the Au-Ga compound AuGa8 (#139) was studied in r²SCAN, where its colour CIELAB (L*) equals 96, its colour CIELAB (a*) equals 0.00, its colour CIELAB (b*) equals 0.00 and its colour CIELAB (C*) equals 0.00.

Within r²SCAN, the V-Rh-Ir compound V3Rh2Ir3 (#71) is found to have a colour CIELAB (L*) of 86, a colour CIELAB (a*) of 0.00, a colour CIELAB (b*) of -1 and a colour CIELAB (C*) of 1.

Within r²SCAN, the ruthenium zinc phosphide Ru2ZnP (#63) is found to have a colour CIELAB (L*) of 73, a colour CIELAB (a*) of 2, a colour CIELAB (b*) of 2 and a colour CIELAB (C*) of 2.

the Ag-Au-Zn compound AgAuZn (#194) was studied in r²SCAN, where its colour CIELAB (L*) equals 94, its colour CIELAB (a*) equals -2, its colour CIELAB (b*) equals 6 and its colour CIELAB (C*) equals 7.

the Sr-Ga-Al compound SrGaAl (#129) was studied in r²SCAN, where its colour CIELAB (L*) equals 82, its colour CIELAB (a*) equals -5, its colour CIELAB (b*) equals 1 and its colour CIELAB (C*) equals 5.

Within r²SCAN, the Sr-Cu-Au-Zn compound Sr2CuAu4Zn3 (#115) is found to have a colour CIELAB (L*) of 88, a colour CIELAB (a*) of -3, a colour CIELAB (b*) of 4 and a colour CIELAB (C*) of 5.

Within r²SCAN, the copper rhodium germanide Cu2RhGe (#69) is found to have a colour CIELAB (L*) of 77, a colour CIELAB (a*) of 1, a colour CIELAB (b*) of 2 and a colour CIELAB (C*) of 2.

Within r²SCAN, CoRh3 (P63/mmc) is found to have a colour CIELAB (L*) of 88, a colour CIELAB (a*) of 2, a colour CIELAB (b*) of 1 and a colour CIELAB (C*) of 2.

Within r²SCAN, the Ca-Pd-In compound Ca5PdIn4 (#123) is found to have a colour CIELAB (L*) of 82, a colour CIELAB (a*) of 6, a colour CIELAB (b*) of 8 and a colour CIELAB (C*) of 9.

Within r²SCAN, the Mg-Rh-Pd-Sn compound Mg3Rh2PdSn3 (#189) is found to have a colour CIELAB (L*) of 74, a colour CIELAB (a*) of 5, a colour CIELAB (b*) of 5 and a colour CIELAB (C*) of 7.

Within r²SCAN, Hf2ZrNi2Pd2P4 (Pm) is found to have a colour CIELAB (L*) of 75, a colour CIELAB (a*) of 1, a colour CIELAB (b*) of 2 and a colour CIELAB (C*) of 2.

the Zr-Pd-Au compound Zr2Pd9Au (#123) was studied in r²SCAN, where its colour CIELAB (L*) equals 84, its colour CIELAB (a*) equals -5, its colour CIELAB (b*) equals 3 and its colour CIELAB (C*) equals 6.

the Y-Ni-Ir compound Y4NiIr3 (#47) was studied in r²SCAN, where its colour CIELAB (L*) equals 74, its colour CIELAB (a*) equals 9, its colour CIELAB (b*) equals 13 and its colour CIELAB (C*) equals 16.

Within r²SCAN, Sc2MgPd4Zn (R-3m) is found to have a colour CIELAB (L*) of 71, a colour CIELAB (a*) of 2, a colour CIELAB (b*) of 8 and a colour CIELAB (C*) of 8.

Within r²SCAN, Hf3Ru4Ga (Pmmm) is found to have a colour CIELAB (L*) of 74, a colour CIELAB (a*) of 1, a colour CIELAB (b*) of -1 and a colour CIELAB (C*) of 1.

the yttrium tungsten carbide Y2W2C3 (#12) was studied in r²SCAN, where its colour CIELAB (L*) equals 71, its colour CIELAB (a*) equals 3, its colour CIELAB (b*) equals 4 and its colour CIELAB (C*) equals 5.

the Pd-Pt-Bi compound Pd3PtBi4 (#8) was studied in r²SCAN, where its colour CIELAB (L*) equals 84, its colour CIELAB (a*) equals 0.00, its colour CIELAB (b*) equals 2 and its colour CIELAB (C*) equals 2.

the Fe-Mn-Ga compound Fe2MnGa (#139) was studied in r²SCAN, where its colour CIELAB (L*) equals 78, its colour CIELAB (a*) equals 4, its colour CIELAB (b*) equals 5 and its colour CIELAB (C*) equals 7.

the yttrium germanide YGe2 (#65) was studied in r²SCAN, where its colour CIELAB (L*) equals 75, its colour CIELAB (a*) equals 6, its colour CIELAB (b*) equals 3 and its colour CIELAB (C*) equals 6.

NbS (Pnma) was studied in r²SCAN, where its colour CIELAB (L*) equals 76, its colour CIELAB (a*) equals 2, its colour CIELAB (b*) equals -2 and its colour CIELAB (C*) equals 3.

Within r²SCAN, the silver copper aluminum selenide AgCu2AlSe4 (#121) is found to have a colour CIELAB (L*) of 28, a colour CIELAB (a*) of 21, a colour CIELAB (b*) of -16 and a colour CIELAB (C*) of 27.

the lanthanum rhodium antimonide LaRh2Sb (#62) was studied in r²SCAN, where its colour CIELAB (L*) equals 76, its colour CIELAB (a*) equals -1, its colour CIELAB (b*) equals 4 and its colour CIELAB (C*) equals 4.

Sr2YAu4Ga3 (P-4m2) was studied in r²SCAN, where its colour CIELAB (L*) equals 83, its colour CIELAB (a*) equals -1, its colour CIELAB (b*) equals 2 and its colour CIELAB (C*) equals 2.

the Pd-Pt-Zn compound Pd2PtZn (#123) was studied in r²SCAN, where its colour CIELAB (L*) equals 82, its colour CIELAB (a*) equals 1, its colour CIELAB (b*) equals 4 and its colour CIELAB (C*) equals 4.